orthorhombic Al3Ni3Co (Imm2, no. 44) by r2SCAN meta-GGA (remark: another spin order may be lower) => total spin moment per formula unit 1.56 μB
H4Pb2CuO4Cl2 (P4mm) by SCAN (remark: other calculations of this phase find no net moment) => net moment per formula unit 1.00 μB
SbAs (P63mc) by r2SCAN meta-GGA => magnetic moment 0.00 μB per formula unit
rocksalt YP by r²SCAN+rVV10 => magnetic moment 0.00 μB per formula unit
monoclinic CdHg2Te3 (Cc, no. 9) by r²SCAN+rVV10 => magnetic moment 0.00 μB/formula unit
tetragonal ZnPt2Ni (P4/mmm, no. 123) by DFT-LDA => net moment per formula unit 0.00 μB
tetragonal AlNi2Si3 (P-4m2, no. 115) by r2SCAN meta-GGA => net moment 0.00 μB per formula unit
Heusler SnCo2Hf (Fm-3m, no. 225) by DFT-LDA => net moment 1.16 μB per formula unit
TlCu3Te2 (C2/m) by r2SCAN meta-GGA => total spin moment per formula unit 0.00 μB
CaHf3TiSe8 (R-3m) by r²SCAN+rVV10 => net moment 0.25 μB per formula unit
monoclinic V2Mg3O5 (C2/m, no. 12) by r2SCAN meta-GGA => magnetic moment 0.00 μB/formula unit
Cu3MnSe2S2 (Cmm2) by r2SCAN meta-GGA => total spin moment 0.00 μB/formula unit
C15 Laves phase Mg2Ce by r2SCAN meta-GGA => total magnetic moment per formula unit 0.00 μB
orthorhombic TaNpRbO6 (Imma, no. 74) by r²SCAN+U => magnetic moment 0.00 μB per formula unit
NaMoIn2F6 (I4/mmm) by r2SCAN meta-GGA (remark: another spin order may be lower) => total spin moment 3.00 μB/formula unit
tetragonal CdBaPF (P4/nmm, no. 129) by r²SCAN+rVV10 => net magnetic moment 0.00 μB per formula unit
monoclinic Tl2RbBSe3 (P21/c, no. 14) by r²SCAN+rVV10 => net magnetic moment per formula unit 0.00 μB
PtAlGe (Pnma) by DFT (PBEsol) => net moment 0.00 μB/formula unit
rhombohedral ZrBi2CaS6 (R-3m, no. 166) by r2SCAN meta-GGA => total spin moment per formula unit 0.00 μB
tetragonal Zn2GeSiP4 (I-4, no. 82) by r²SCAN+rVV10 => net moment 0.00 μB/formula unit
TlSnF3 (P4/nmm) by r²SCAN+rVV10 => total magnetic moment 0.00 μB per formula unit
hexagonal InCuY (P-62m, no. 189) by r²SCAN+rVV10 => magnetic moment per formula unit 0.00 μB
orthorhombic Ag5Pd6V (Cmmm, no. 65) by r2SCAN meta-GGA => total spin moment 0.00 μB per formula unit
triclinic Cu6Pt3Ni5Co2 (P1, no. 1) by HSE06 hybrid DFT (remark: another spin order may be lower) => net moment 10.11 μB/formula unit
monoclinic ReHf15O32 (Cm, no. 8) by r2SCAN meta-GGA (remark: the magnetic order is undecided) => net magnetic moment per formula unit 3.00 μB
rhombohedral CrMo4B14 (R-3m, no. 166) by DFT (PBE) => net magnetic moment 0.00 μB/formula unit
hexagonal WBe3N4 (P63mc, no. 186) by r2SCAN meta-GGA => total spin moment 0.00 μB per formula unit
monoclinic GaAgB4S8 (C2, no. 5) by r2SCAN meta-GGA => net moment 0.00 μB/formula unit
cubic CuLa3Cl3 (I4132, no. 214) by r²SCAN+rVV10 (remark: the magnetic order is undecided) => magnetic moment 0.71 μB/formula unit
hexagonal Pt2B (P63/mmc, no. 194) by BEEF-vdW => magnetic moment 0.00 μB per formula unit
tetragonal LuBN2 (I-42d, no. 122) by r²SCAN+rVV10 => net magnetic moment 0.00 μB/formula unit
orthorhombic Sc5Si4 (Pnma, no. 62) by r2SCAN meta-GGA => magnetic moment per formula unit 1.32 μB